Calculated properties

According to r2SCAN, Si: the Si(001) surface with 4 N and 2 H added, structure 9a5bde has an E − E_initial of -1.22 eV.